Computed values

r²SCAN+D3(BJ)-ATM+SOC predicts that Y8GeSe3S3 (#166) has a density of electronic states g(E) within roughly 0.4 eV on either side of the Fermi level of 0.405 states/eV per atom.
DFT-PBEsol predicts that Ta2Ni5Pd5 (#47) has a density of electronic states g(E) within roughly 0.4 eV on either side of the Fermi level of 0.773 states/eV per atom.
AM05 gives Sc3Ti3Ru2Al4 (#139) a density of electronic states g(E) within roughly 0.4 eV on either side of the Fermi level of 0.816 states/eV per atom.
HSEsol gives YSi (P21/m) a density of electronic states g(E) within roughly 0.4 eV on either side of the Fermi level of 0.420 states/eV per atom.
DFT-PBEsol predicts that a molybdenum dopant on a vanadium site in Nb2V3Rh (#194) (5.56% Mo substitution) has a density of electronic states g(E) within roughly 0.4 eV on either side of the Fermi level of 1.060 states/eV per atom.
DFT-HSE06 predicts that a neutral missing nickel atom in Rh7Ni (#225) (32-atom supercell) has a density of electronic states g(E) within roughly 0.4 eV on either side of the Fermi level of 0.840 states/eV per atom, a spin polarization near the Fermi level of -11.99 %, a net spin magnetisation per cell of 10.38 Bohr magnetons and a max. atomic spin moment ms of 1.373 Bohr magnetons.
MGGAC gives a neutral missing zirconium atom in YZrZn4 (#216) (24-atom supercell) a density of electronic states g(E) within roughly 0.4 eV on either side of the Fermi level of 0.751 states/eV per atom.
DFT-r2SCAN predicts that a sodium dopant on a hafnium site (4-fold site) in Hf3Ge2 (#127) (1/18 substitution) has a density of electronic states g(E) within roughly 0.4 eV on either side of the Fermi level of 0.537 states/eV per atom.
DFT-PBEsol predicts that a neutral nitrogen interstitial defect in Ca3LaSn12 (#123) (32-atom supercell) has a density of electronic states g(E) within roughly 0.4 eV on either side of the Fermi level of 0.453 states/eV per atom.
PBEsol+SOC predicts that Mn2RuC6P6 (#162) (remark: not the ground state) has a density of electronic states g(E) within roughly 0.4 eV on either side of the Fermi level of 0.173 states/eV per atom, a max. atomic spin moment ms of 4.013 Bohr magnetons and a largest absolute orbital contribution to an atom's magnetic moment of 0.006 Bohr magnetons.
DFT-r2SCAN gives an oxygen dopant on a fluorine site in PtAgF6 (#163) (2.78% O substitution) a density of electronic states g(E) within roughly 0.4 eV on either side of the Fermi level of 0.596 states/eV per atom.
r²SCAN+D3(BJ) predicts that a neutral missing tungsten atom (site 3 of 3) in VWN2 (#156) (48-atom supercell) has a density of electronic states g(E) within roughly 0.4 eV on either side of the Fermi level of 0.345 states/eV per atom.
r²SCAN+D3(BJ) predicts that MgAl2Nb6C3 (Cc) has a density of electronic states g(E) within roughly 0.4 eV on either side of the Fermi level of 0.354 states/eV per atom and an energy per atom referenced to the Cm-ordered phase with 67% unlike pairs of 0.054 meV per atom.
r²SCAN-L predicts that YbAl2Ge2 (#164) has a density of electronic states g(E) within roughly 0.4 eV on either side of the Fermi level of 0.105 states/eV per atom.
optB88-vdW gives HfZr2B2 (#12) a density of electronic states g(E) within roughly 0.4 eV on either side of the Fermi level of 0.672 states/eV per atom.
SCAN gives NbW4CrN6 (#187) (ISPIN = 1) a density of electronic states g(E) within roughly 0.4 eV on either side of the Fermi level of 0.597 states/eV per atom.